Simulation summary

Within r2SCAN with independent particles and HSE06's gap, where absorption reaches 1 per μm, γ-bismuth tungstate (structure from r2SCAN relaxation) is found to have a computed optical gap of 3.99 eV.